Simulation summary

Q: What does r2SCAN meta-GGA give for Ti5MoGa2 (space group P-4m2)?
A: The volume is 15.9 Å³ per atom.